Compound & Space group & Method & Remark & Result \\
\hline
MgLu2HfO6 & R3 & PBEsol & - & unit cell volume (hexagonal axes, Z = 3) 368.8 Å³ \\
LuFeSi & Pnma & PET-OMat-S (machine-learned potential) & - & unit-cell volume (12 atoms) 190.1 Å³ \\
K4ZnBeO4 & I222 & r²SCAN & - & cell volume V (20 atoms) 305.4 Å³; volume per atom 15.27 Å³ \\
Sc6Ru4FeCo & P4/mmm & CHGNet 0.3.0 (machine-learned potential) & - & conventional cell volume (Z = 1) 194.8 Å³ \\
rhombohedral CrBr3 & - & revTPSS & it relaxed far from the starting structure & cell volume (hexagonal axes) 829.2 Å³; number of atoms in the cell 24 \\
AuPO3 & Pnna & r²SCAN & - & unit-cell volume 370.8 Å³; number of atoms in the cell 20 \\
NbMoSe & P4/nmm & r2SCAN+rVV10 & - & cell volume V (6 atoms) 110.1 Å³ \\
CsK2Bi & Fm-3m & LDA & - & unit-cell volume (Z = 4) 607.5 Å³ \\
NaTaW2N4 & P63/mmc & r2SCAN+rVV10 & - & volume of the unit cell 168.3 Å³; number of formula units Z 2 \\
MgFeRhPd & F-43m & r²SCAN & - & conventional cell volume 228.0 Å³; number of atoms in the cell 16 \\
NbW & Imma & HSE06 & - & unit-cell volume 132.7 Å³; number of formula units Z 4; volume per atom 16.59 Å³ \\
NbTeSe & R3m & r2SCAN+D4 & - & unit cell volume (hexagonal axes, Z = 3) 226.4 Å³ \\
Ga3AlP4 & I-42m & PBEsol+D3(BJ) & - & unit cell volume 320.0 Å³; number of formula units Z 2; volume per atom 20.00 Å³ \\
FeCo2Pt & P4/mmm & PBEsol & - & unit-cell volume (Z = 1) 47.67 Å³; volume per atom 11.92 Å³ \\
Mg2CdZnO4 & P-4m2 & rMS-RPBEl & - & conventional cell volume (8 atoms) 106.8 Å³ \\
TiGeO4 & Imm2 & PET-OMat-S (machine-learned potential) & - & unit cell volume (Z = 2) 197.2 Å³ \\
Na2SnCl4 & Fmm2 & r2SCAN+rVV10 & - & unit-cell volume (28 atoms) 728.0 Å³ \\
ZrAl3-type MgPd3 & - & r²SCAN & - & unit cell volume 243.0 Å³; number of formula units Z 4; volume per atom 15.19 Å³ \\
monoclinic NaOH & - & PET-OMat-S (machine-learned potential) & - & volume of the conventional unit cell (Z = 2) 67.53 Å³ \\
ScAlN2 & P3m1 & SevenNet-0 (machine-learned potential) & - & volume of the conventional unit cell 50.10 Å³; number of formula units Z 1 \\
CsRbK2MgAs2 & R3m & PBEsol & - & conventional cell volume (hexagonal axes, 21 atoms) 871.2 Å³; volume per atom 41.48 Å³ \\
Y2Co2Ga & Immm & r²SCAN & - & cell volume 188.5 Å³; number of atoms in the cell 10 \\
anti-NiAs-type NbN & - & SCAN & - & unit cell volume 43.44 Å³; number of atoms in the cell 4 \\
FePt2Ni2 & R3m & PBEsol & - & volume of the conventional unit cell (hexagonal axes) 191.4 Å³; number of atoms in the cell 15; volume per atom 12.76 Å³ \\